Calculated properties

With r2SCAN, we obtain for CaCuAl (Pnma) a spectral width of the hyperbolic regime of 0.00 eV and a ⟨ε2^inter⟩ (800–2500 nm) of 40.

Calculations on ZrV2B4 (Immm) with r2SCAN yield a resistivity × MFP, worst axis of 29.8 ×10⁻¹⁶ Ω m².